{"formula": "Y₄PS₂", "sg": "C2/m, No. 12", "xc": "DFT (r2SCAN)", "unscreened Drude plasma frequency ħω_p [eV]": 2.37, "lowest principal unscreened plasma frequency [eV]": 2.13, "lowest plasmon energy [eV]": 15.62, "solar-weighted absorptance of an optically thick sample [%]": 56, "visible light transmittance of a 10 nm film [%]": 51, "spectral width of the hyperbolic regime [eV]": 0.00}
{"formula": "Li5Ni3N3", "sg": "P-62m", "xc": "DFT (r2SCAN)", "unscreened Drude plasma frequency ħω_p [eV]": 5.11, "lowest principal unscreened plasma frequency [eV]": 1.23, "lowest plasmon energy [eV]": 4.40, "transparency window width above the plasmon energy [eV]": 0.36, "−Re(ε)/Im(ε) at a wavelength of 633 nm": 0.23, "solar-weighted absorptance of an optically thick sample [%]": 54}
{"formula": "PtTe", "sg": "R-3m, No. 166", "xc": "r²SCAN+rVV10", "unscreened Drude plasma frequency ħω_p [eV]": 6.24, "lowest principal unscreened plasma frequency [eV]": 5.08, "lowest plasmon energy [eV]": 15.12, "−Re(ε)/Im(ε) at a wavelength of 633 nm": 0.16, "solar-weighted absorptance of an optically thick sample [%]": 37, "visible light transmittance of a 10 nm film [%]": 23}
{"formula": "CaPt3Ga2", "sg": "P6/mmm", "xc": "DFT (r2SCAN)", "unscreened Drude plasma frequency ħω_p [eV]": 5.84, "lowest principal unscreened plasma frequency [eV]": 3.29, "lowest plasmon energy [eV]": 13.54, "−Re(ε)/Im(ε) at a wavelength of 633 nm": 0.69, "solar-weighted absorptance of an optically thick sample [%]": 33}
{"formula": "La2AgGa3", "sg": "P3m1", "xc": "DFT (r2SCAN)", "unscreened Drude plasma frequency ħω_p [eV]": 1.60, "lowest principal unscreened plasma frequency [eV]": 1.19, "lowest plasmon energy [eV]": 12.49, "solar-weighted absorptance of an optically thick sample [%]": 43, "visible light transmittance of a 10 nm film [%]": 20, "spectral width of the hyperbolic regime [eV]": 0.00}
{"formula": "La5P4O", "sg": "I4", "xc": "r²SCAN+rVV10", "unscreened Drude plasma frequency ħω_p [eV]": 2.66, "lowest principal unscreened plasma frequency [eV]": 2.45, "lowest plasmon energy [eV]": 0.97, "transparency window width above the plasmon energy [eV]": 0.36, "solar-weighted absorptance of an optically thick sample [%]": 68, "visible light transmittance of a 10 nm film [%]": 51}
{"formula": "ScCo₂Al", "sg": "P4/mmm, No. 123", "xc": "DFT (r2SCAN)", "unscreened Drude plasma frequency ħω_p [eV]": 3.46, "lowest principal unscreened plasma frequency [eV]": 3.23, "lowest plasmon energy [eV]": 15.32, "solar-weighted absorptance of an optically thick sample [%]": 50, "visible light transmittance of a 10 nm film [%]": 21, "spectral width of the hyperbolic regime [eV]": 0.00}
{"formula": "Ta₂Nb₃Mo", "sg": "Cmmm, No. 65", "xc": "DFT (r2SCAN)", "unscreened Drude plasma frequency ħω_p [eV]": 6.83, "lowest principal unscreened plasma frequency [eV]": 6.34, "lowest plasmon energy [eV]": 11.65, "−Re(ε)/Im(ε) at a wavelength of 633 nm": 0.06, "solar-weighted absorptance of an optically thick sample [%]": 32, "visible light transmittance of a 10 nm film [%]": 21}
{"formula": "Ba₃SrNi", "sg": "Pm-3m, No. 221", "xc": "DFT (r2SCAN)", "unscreened Drude plasma frequency ħω_p [eV]": 2.56, "lowest plasmon energy [eV]": 5.35, "−Re(ε)/Im(ε) at a wavelength of 633 nm": 0.42, "solar-weighted absorptance of an optically thick sample [%]": 42, "visible light transmittance of a 10 nm film [%]": 41, "⟨ε_2^inter⟩ (800–2500 nm)": 25}
{"formula": "Mn₂AlC", "sg": "P6₃/mmc, No. 194", "xc": "DFT (r2SCAN)", "unscreened Drude plasma frequency ħω_p [eV]": 2.75, "lowest principal unscreened plasma frequency [eV]": 2.12, "lowest plasmon energy [eV]": 13.34, "solar-weighted absorptance of an optically thick sample [%]": 48, "visible light transmittance of a 10 nm film [%]": 21, "spectral width of the hyperbolic regime [eV]": 0.00}
{"formula": "TaNiRuRh", "sg": "Pmmm", "xc": "DFT (r2SCAN)", "unscreened Drude plasma frequency ħω_p [eV]": 5.09, "lowest principal unscreened plasma frequency [eV]": 4.28, "lowest plasmon energy [eV]": 9.80, "solar-weighted absorptance of an optically thick sample [%]": 38, "visible light transmittance of a 10 nm film [%]": 9, "spectral width of the hyperbolic regime [eV]": 0.00}
{"formula": "CaNb2Rh3", "sg": "P4/mmm", "xc": "DFT (r2SCAN)", "unscreened Drude plasma frequency ħω_p [eV]": 3.57, "lowest principal unscreened plasma frequency [eV]": 1.94, "lowest plasmon energy [eV]": 10.94, "solar-weighted absorptance of an optically thick sample [%]": 42, "visible light transmittance of a 10 nm film [%]": 26, "spectral width of the hyperbolic regime [eV]": 0.00}
{"formula": "Cr₃B₄", "sg": "Immm, No. 71", "xc": "DFT (r2SCAN)", "unscreened Drude plasma frequency ħω_p [eV]": 2.87, "solar-weighted absorptance of an optically thick sample [%]": 42, "visible light transmittance of a 10 nm film [%]": 22, "⟨ε_2^inter⟩ (800–2500 nm)": 45}
{"formula": "CaNiGe₃", "sg": "Cmmm, No. 65", "xc": "DFT (r2SCAN)", "unscreened Drude plasma frequency ħω_p [eV]": 4.30, "lowest principal unscreened plasma frequency [eV]": 2.53, "lowest plasmon energy [eV]": 15.92, "solar-weighted absorptance of an optically thick sample [%]": 46, "visible light transmittance of a 10 nm film [%]": 29, "spectral width of the hyperbolic regime [eV]": 0.00}
{"formula": "Ca₂RhPdZn", "sg": "Imm2, No. 44", "xc": "DFT (r2SCAN)", "unscreened Drude plasma frequency ħω_p [eV]": 4.63, "lowest principal unscreened plasma frequency [eV]": 3.86, "lowest plasmon energy [eV]": 8.91, "−Re(ε)/Im(ε) at a wavelength of 633 nm": 0.13, "solar-weighted absorptance of an optically thick sample [%]": 45, "visible light transmittance of a 10 nm film [%]": 36}
{"formula": "La₂Ir₂Ga₃", "sg": "C2/m, No. 12", "xc": "DFT (r2SCAN)", "unscreened Drude plasma frequency ħω_p [eV]": 4.07, "lowest principal unscreened plasma frequency [eV]": 3.18, "lowest plasmon energy [eV]": 13.51, "−Re(ε)/Im(ε) at a wavelength of 633 nm": 0.01, "solar-weighted absorptance of an optically thick sample [%]": 45, "visible light transmittance of a 10 nm film [%]": 30}
{"formula": "Li₃AmP₂", "sg": "P-3m1, No. 164", "xc": "DFT (r2SCAN)", "unscreened Drude plasma frequency ħω_p [eV]": 2.50, "lowest principal unscreened plasma frequency [eV]": 0.91, "lowest plasmon energy [eV]": 15.72, "solar-weighted absorptance of an optically thick sample [%]": 68, "visible light transmittance of a 10 nm film [%]": 61, "spectral width of the hyperbolic regime [eV]": 0.25}
{"formula": "CoRuP₄", "sg": "P2/m, No. 10", "xc": "DFT (r2SCAN)", "unscreened Drude plasma frequency ħω_p [eV]": 2.19, "lowest principal unscreened plasma frequency [eV]": 1.56, "lowest plasmon energy [eV]": 22.81, "onset of interband transitions [eV]": 0.52, "solar-weighted absorptance of an optically thick sample [%]": 58, "visible light transmittance of a 10 nm film [%]": 30}
{"formula": "TiV₂Ir₉", "sg": "P4/mmm, No. 123", "xc": "DFT (r2SCAN)", "unscreened Drude plasma frequency ħω_p [eV]": 5.13, "lowest principal unscreened plasma frequency [eV]": 4.80, "solar-weighted absorptance of an optically thick sample [%]": 33, "visible light transmittance of a 10 nm film [%]": 8, "spectral width of the hyperbolic regime [eV]": 0.00, "⟨ε_2^inter⟩ (800–2500 nm)": 50}
{"formula": "Y₃RhB₇", "sg": "Cmcm, No. 63", "xc": "DFT (r2SCAN)", "unscreened Drude plasma frequency ħω_p [eV]": 2.22, "lowest principal unscreened plasma frequency [eV]": 1.85, "lowest plasmon energy [eV]": 18.30, "solar-weighted absorptance of an optically thick sample [%]": 55, "visible light transmittance of a 10 nm film [%]": 33, "spectral width of the hyperbolic regime [eV]": 0.00}
{"formula": "YRuRhSn", "sg": "F-43m", "xc": "DFT (r2SCAN)", "unscreened Drude plasma frequency ħω_p [eV]": 2.09, "lowest plasmon energy [eV]": 13.78, "solar-weighted absorptance of an optically thick sample [%]": 48, "visible light transmittance of a 10 nm film [%]": 31, "⟨ε_2^inter⟩ (800–2500 nm)": 36}
{"formula": "SrRhPt₂Ga₄", "sg": "R-3m, No. 166", "xc": "DFT (r2SCAN)", "unscreened Drude plasma frequency ħω_p [eV]": 4.67, "lowest principal unscreened plasma frequency [eV]": 2.36, "lowest plasmon energy [eV]": 14.32, "−Re(ε)/Im(ε) at a wavelength of 633 nm": 0.02, "solar-weighted absorptance of an optically thick sample [%]": 44, "visible light transmittance of a 10 nm film [%]": 33}
{"formula": "RhAg₈", "sg": "I4/mmm, No. 139", "xc": "DFT (r2SCAN)", "unscreened Drude plasma frequency ħω_p [eV]": 5.69, "lowest principal unscreened plasma frequency [eV]": 5.19, "−Re(ε)/Im(ε) at a wavelength of 633 nm": 1.0, "solar-weighted absorptance of an optically thick sample [%]": 28, "visible light transmittance of a 10 nm film [%]": 29, "spectral width of the hyperbolic regime [eV]": 0.00}
{"formula": "LaYPd4Al2", "sg": "P-6m2", "xc": "DFT (r2SCAN)", "unscreened Drude plasma frequency ħω_p [eV]": 4.73, "lowest principal unscreened plasma frequency [eV]": 3.32, "lowest plasmon energy [eV]": 12.09, "−Re(ε)/Im(ε) at a wavelength of 633 nm": 0.79, "solar-weighted absorptance of an optically thick sample [%]": 37, "visible light transmittance of a 10 nm film [%]": 52}